Computed values

[r2SCAN+rVV10] (010) Sn2CuSb3 surface (Cc, monoclinic), terminated by Sn over Sb: γ_surf = 0.8 J/m^2
[r2SCAN+rVV10] GaNaTe2 (I4/mcm, tetragonal), for T = 300 K: third-order anharmonic force in classically sampled thermal configurations as a percent of the harmonic force = 22, percent 4-phonon contribution to τ⁻¹ of heat-carrying phonons = 27, percentage contribution of tunneling to thermal conductivity = 10
[r2SCAN] Ru3Ni3Nb2 (Pmmm, orthorhombic): unscreened Drude plasma frequency ħω_p = 4.60 eV, smallest principal Drude plasma energy ħω_p = 3.61 eV, lowest plasmon energy ħω_pl = 9.66 eV, total solar absorptance of an opaque surface = 34 %, luminous transmittance T_lum for a 10 nm thin film = 9 %, hyperbolic spectral bandwidth Δ(ħω) = 0.00 eV
[PBEsol] NbLaCa2O6 (R3, rhombohedral), external pressure of 4 GPa: static dielectric constant ε_0 = 20 [experimental value: NbLaCa2O6 (P21/c) at ambient pressure: static permittivity 23 (ceramic, at microwave frequency)]
[HSE06] CmPoBr (P4/nmm, tetragonal): computed bandgap energy = 0.7 eV
[r2SCAN] MgAl2S4 (Pnma), self-trapped electron (remark: no self-trapped carrier was found): self-trapping energy = 0.00 eV
[r2SCAN] kononovite (NaMgSO4F): wavenumber of the most intense infrared band = 1116 cm⁻¹, intensity of the strongest infrared line = 793 km/mol, total infrared intensity = 3734 km/mol, highest LO frequency of the IR-active modes = 1213 cm⁻¹
[OFR2] ordered ZrCuGe0.5Si0.5Sb (P-4m2, tetragonal), lattice parameters set to Zr2Cu2GeSiAs2 values: electronic density of states near the Fermi level (within about 0.2 eV) = 0.207 states/eV per atom